Calculated properties

[r2SCAN+rVV10 with HSE06 band edges] Ba3In2P4 in #15, V_P defect, 8f position, fractional coordinates 0.16, 0.09, 0.57, synthesis conditions most favouring the defect: formation energy (charge +3, Fermi level at VBM) = 0.33 eV, formation energy (charge +2, Fermi level at VBM) = 0.35 eV, formation energy (charge +1, Fermi level at VBM) = 0.40 eV, formation energy (charge 0, Fermi level at VBM) = 1.34 eV, formation energy (charge -1, Fermi level at VBM) = 2.39 eV
[r2SCAN with HSE06 band edges] ordered PbZr0.75Ti0.25O3 in #1, Al_Ti defect, at the allowed chemical potentials that minimize its formation energy: formation energy (charge -1, Fermi level at VBM) = 1.93 eV
[r2SCAN with HSE06 band edges] Cu2ZnSnSe4 in I-42m, Sb on Sn's site, in the growth that favours it most: formation energy (charge +1, Fermi level at VBM) = 0.42 eV, formation energy (charge 0, Fermi level at VBM) = 0.83 eV, formation energy (charge -1, Fermi level at VBM) = 1.71 eV
[r2SCAN with HSE06 band edges] Lu2WO6 in P2/c, Zr on Lu's site, site 4g at 0.3 0.32 0.92, in the growth that favours it most (remark: further charges may be stable): formation energy (charge +1, Fermi level at VBM) = -3.59 eV, formation energy (charge 0, Fermi level at VBM) = 0.15 eV
[r2SCAN+rVV10 with HSE06 band edges] RbGe3As3 in #62, Te_As defect, Wyckoff position 4c at (0.12, 0.25, 0.42), growth conditions giving the defect its lowest formation energy (remark: further charges may be stable): formation energy (charge +1, Fermi level at VBM) = 0.53 eV, formation energy (charge 0, Fermi level at VBM) = 1.44 eV, formation energy (charge -1, Fermi level at VBM) = 2.23 eV
[r2SCAN+rVV10 with HSE06 band edges] chalcopyrite GaSb0.5As0.5, V_As defect, at the allowed chemical potentials that minimize its formation energy: formation energy (charge +1, Fermi level at VBM) = 2.06 eV, formation energy (charge 0, Fermi level at VBM) = 2.54 eV, formation energy (charge -1, Fermi level at VBM) = 2.58 eV, formation energy (charge -2, Fermi level at VBM) = 3.67 eV, formation energy (charge -3, Fermi level at VBM) = 4.75 eV
[r2SCAN with HSE06 band edges] LaGaOS2 in Pbcm, Ga vacancy, in the growth that favours it most: formation energy (charge +1, Fermi level at VBM) = 1.27 eV, formation energy (charge 0, Fermi level at VBM) = 2.49 eV, formation energy (charge -1, Fermi level at VBM) = 2.61 eV, formation energy (charge -2, Fermi level at VBM) = 4.21 eV, formation energy (charge -3, Fermi level at VBM) = 5.31 eV
[r2SCAN with HSE06 band edges] La3AlO6 in #36, Si_Al defect, at the allowed chemical potentials that minimize its formation energy (remark: further charges may be stable): formation energy (charge +1, Fermi level at VBM) = -4.09 eV